HgAg<sub>2</sub>GeTe<sub>4</sub> (space group I-4)
functional: PBEsol
lowest ω<sub>opt</sub>(Γ) (< 0 if imaginary): 23.26 cm^-1